Calculated properties

Crystal  Space group  Method  Remark  Result
rutile (TiO₂)  -  PET-OMat-S (machine-learned potential)  -  unit cell volume 64.22 Å³; number of formula units Z 2
LaRhAuGa₂  P4/nmm  optPBE-vdW  -  unit cell volume (Z = 2) 205.5 Å³; volume per atom 20.55 Å³
SnPb₂Se₃  P3̄m1  MACE-MPA-0 (machine-learned potential)  -  unit cell volume 176.1 Å³; number of atoms in the cell 6; volume per atom 29.35 Å³
L12 Fe₃Ge  -  r²SCAN  -  unit cell volume 49.16 Å³; number of formula units Z 1
CdSnAsSb  R3m  GGA-PBEsol  -  unit cell volume (hexagonal axes, Z = 3) 371.1 Å³; volume per atom 30.93 Å³
Ta₂Co₃Ru  P6₃/mmc  r²SCAN  -  unit cell volume (12 atoms) 160.0 Å³
NaLi₂WO₃F₃  R3  GGA-PBEsol  -  unit cell volume (hexagonal axes) 338.9 Å³; number of atoms in the cell 30; volume per atom 11.30 Å³
Re₂SSeTe₂  P1̄  MACE-MPA-0+D3(BJ) (machine-learned potential)  -  unit cell volume 259.4 Å³; number of formula units Z 2
TaNbO₅  Cm  GGA-PBEsol  -  unit cell volume (14 atoms) 248.0 Å³
InNbO3  R3m  HSE12  -  unit cell volume (hexagonal axes) 204.5 Å³; number of formula units Z 3
CoMn  Pm3̄m  GGA-PBEsol  -  unit cell volume 22.17 Å³; number of formula units Z 1
AuSbO₂  R3̄m  r²SCAN  -  unit cell volume (hexagonal axes, 12 atoms) 206.6 Å³
MgHfN₂  R3̄m  B3PW91  -  unit cell volume (hexagonal axes, Z = 3) 133.8 Å³
HgCd₂Se₂S  Cmc2₁  HSE06+D3  -  unit cell volume 642.0 Å³; number of formula units Z 4
Fe₄BeB  P4/mcc  r²SCAN  -  unit cell volume 116.8 Å³; number of formula units Z 2
NiMnN₂  R3̄m  r²SCAN  -  unit cell volume (hexagonal axes) 104.4 Å³; number of formula units Z 3; volume per atom 8.700 Å³
SnGeSi₂O₈  Pm  rigid-ion Morse (force field)  -  unit cell volume 113.5 Å³; number of atoms in the cell 12
Ta₃WC₃  R3m  GGA-PBEsol  -  unit cell volume (hexagonal axes, Z = 3) 249.2 Å³; volume per atom 11.87 Å³
NaCl-type NdTe  -  GGA-PBEsol  -  unit cell volume 246.0 Å³; number of atoms in the cell 8
GeSe2S  P3221  r²SCAN  -  unit cell volume 835.7 Å³; number of atoms in the cell 24
LaOI  P4/nmm  rev-vdW-DF2  -  unit cell volume (Z = 2) 156.6 Å³; volume per atom 26.10 Å³
SnGeSe₂  Cm  GGA-PBEsol  -  unit cell volume 191.2 Å³; number of formula units Z 2
KMgBi  P4/nmm  PBEsol+SOC  -  unit cell volume 199.0 Å³; number of formula units Z 2; volume per atom 33.16 Å³
Cs2TiMo3O12  R3  BEEF-vdW  -  unit cell volume (hexagonal axes, Z = 3) 873.2 Å³; volume per atom 16.17 Å³
BaPtZnIn  Cm  GGA-PBEsol  -  unit cell volume 206.1 Å³; number of atoms in the cell 8
Pm₄N₂Se₃  C2/m  r2SCAN+rVV10  -  unit cell volume (Z = 2) 443.5 Å³; volume per atom 24.64 Å³
SiGeCl₄  Pmn2₁  HSE06+D3  -  unit cell volume 364.6 Å³; number of formula units Z 2; volume per atom 30.38 Å³
ε-Cu3Sn  Pmmn  MACE-MPA-0 (machine-learned potential)  -  unit cell volume (8 atoms) 115.4 Å³; volume per atom 14.43 Å³
CoPtSi  F4̄3m  revTPSS  -  unit cell volume 161.5 Å³; number of atoms in the cell 12
CuNiO₂  C2/m  HSE03  doubtful: it relaxed to a cell whose proportions differ from the given one's by over 8%  unit cell volume (Z = 2) 83.30 Å³
CuAuSc₂S₄  Pmc2₁  r2SCANh  -  unit cell volume (16 atoms) 315.2 Å³
MgHgCd₂Se₄  I4̄2m  r2SCAN+rVV10  -  unit cell volume 446.4 Å³; number of atoms in the cell 16; volume per atom 27.90 Å³